Computed values

We ran PBEsol on Ca2HfZrS6 (space group Pmc2_1, orthorhombic) and found that its unit-cell volume is 416.9 Å³ and its number of formula units Z is 2. When KAlTe2 (space group I4/mcm, tetragonal) is calculated with SevenNet-l3i5+D3(BJ) (machine-learned potential), the cell volume is 497.9 Å³ and the number of atoms in the cell is 16. When ZrMoCN (space group R3m) is calculated with r2SCAN, the cell volume V (hexagonal axes) is 136.1 Å³ and the number of formula units Z is 3. When CuSO4 (copper sulfate) (space group F-43m, cubic) is calculated with SevenNet-l3i5 (machine-learned potential), the conventional cell volume (Z = 4) is 494.3 Å³ and the volume per atom is 20.59 Å³. We ran r2SCAN on BiZrO4 (space group P2/c, monoclinic) and found that its unit cell volume (24 atoms) is 328.8 Å³. When GdSn (space group Cmcm, orthorhombic) is calculated with r2SCAN, the cell volume (Z = 4) is 226.0 Å³. When Ba2Sn (space group Fm-3m, cubic) is calculated with r2SCAN, the unit cell volume (12 atoms) is 598.1 Å³ and the volume per atom is 49.84 Å³. When Ti3Tl2B4 (space group P-3m1) is calculated with r2SCAN, the volume of the unit cell is 116.5 Å³, the number of formula units Z is 1 and the volume per atom is 12.94 Å³. We ran PBE on Li4CuInSn2 (space group R-3m) and found that its unit-cell volume (hexagonal axes) is 428.6 Å³, its number of formula units Z is 3 and its volume per atom is 17.86 Å³. When Y2SiMoO8 (space group I-4, tetragonal) is calculated with PBEsol, the cell volume V (24 atoms) is 274.3 Å³. We ran r2SCAN+rVV10 on Mg3CdS4 (space group Pm-3m) and found that its volume of the unit cell (8 atoms) is 145.8 Å³. We ran r2SCAN on SrLa3Cr2Ru2O12 (space group P1, triclinic) and found that its volume of the unit cell is 241.0 Å³ and its number of formula units Z is 1. When YCrO3 (space group Pnma) is calculated with r2SCAN, the volume of the conventional unit cell is 218.6 Å³, the number of formula units Z is 4 and the volume per atom is 10.93 Å³. We ran r2SCAN+U on Lu3NiCo2O9 (space group P2_12_12_1, orthorhombic) and found that its unit cell volume (Z = 4) is 614.4 Å³ and its volume per atom is 10.24 Å³. We ran r2SCAN+rVV10 on NaZnBi (space group P4/nmm) and found that its unit cell volume (Z = 2) is 151.6 Å³. When Sr4Cu3In (space group Pmm2, orthorhombic) is calculated with r2SCAN, the unit-cell volume (Z = 1) is 243.1 Å³. We ran r2SCAN+rVV10 on RbKSe3 (space group Cmc21) and found that its unit cell volume (Z = 4) is 627.0 Å³ and its volume per atom is 31.35 Å³. When Sm3Os4Ge13 (space group Pm-3n, cubic) is calculated with r2SCAN, the volume of the unit cell is 748.8 Å³, the number of formula units Z is 2 and the volume per atom is 18.72 Å³. We ran PET-MAD-S 1.6 (machine-learned potential) on Ga2Al2N3Sb (space group Pm, monoclinic) and found that its volume of the unit cell (Z = 1) is 124.0 Å³. When NaLaTi2O6 (sodium lanthanum titanate) (space group R3, rhombohedral) is calculated with r2SCAN, the unit-cell volume (hexagonal axes) is 346.7 Å³, the number of formula units Z is 3 and the volume per atom is 11.56 Å³. When NbN (niobium nitride) (space group Fm-3m, cubic) is calculated with r2SCAN, the volume of the conventional unit cell is 85.59 Å³ and the number of atoms in the cell is 8. When Mg2SnGeSb4 (space group I-4) is calculated with HSE06, the unit cell volume (16 atoms) is 527.4 Å³. When GdZn3O4 (space group P21/m) is calculated with r2SCAN, the unit cell volume is 1061 Å³ and the number of formula units Z is 10. When YPd2Al3 (space group P6/mmm, hexagonal) is calculated with r2SCAN, the conventional cell volume (6 atoms) is 104.7 Å³ and the volume per atom is 17.45 Å³.